DFT results

crystal & symmetry & theory & remark & result \\
\hline
BaGaSiH & P3m1 & HSE & - & total magnetic moment per formula unit 0.00 μB \\
MoGaOBr4 & C2 & HSE & another spin order may be lower & net magnetic moment 1.00 μB/formula unit \\